| Crystal | Symmetry | Functional | Result |
|---|---|---|---|
| Au2Ag3Ca4 | #164 | DFT (r2SCAN) | states at Fermi level with spin-orbit coupling 0.43 per eV per atom |
| AlAu3Pd6 | #11 | DFT (r2SCAN) | states at Fermi level with spin-orbit coupling 0.49 per eV per atom |
| Y7Ru2Te2 | Imm2 | DFT (r2SCAN) | states at Fermi level with spin-orbit coupling 0.52 per eV per atom |
| MnTaS4 | Pmn21 | r2SCAN+rVV10 | states at Fermi level with spin-orbit coupling 0.31 per eV per atom; cohesive energy with spin-orbit coupling 4.91 eV/atom |
| Y2PtCuAl4 | Amm2 | DFT (r2SCAN) | states at Fermi level with spin-orbit coupling 0.23 per eV per atom; cohesive energy with spin-orbit coupling 4.74 eV/atom |
| Zn5Au2Sr | #71 | DFT (r2SCAN) | states at Fermi level with spin-orbit coupling 0.37 per eV per atom |
| Th2BaP3 | #194 | r2SCAN+rVV10 | states at Fermi level with spin-orbit coupling 0.32 per eV per atom |
| Ba2PtRhO6 | C2/m | DFT (r2SCAN) | states at Fermi level with spin-orbit coupling 0.38 per eV per atom |
| AuAgMgLa | #216 | DFT (r2SCAN) | states at Fermi level with spin-orbit coupling 0.85 per eV per atom |
| BaPt3Al5 | Cmcm | DFT (r2SCAN) | states at Fermi level with spin-orbit coupling 0.37 per eV per atom |
| Pd9In2Te | P4/mmm | DFT (r2SCAN) | states at Fermi level with spin-orbit coupling 0.47 per eV per atom |
| Ir5Co | #65 | DFT (r2SCAN) | states at Fermi level with spin-orbit coupling 0.84 per eV per atom; cohesive energy with spin-orbit coupling 6.09 eV/atom |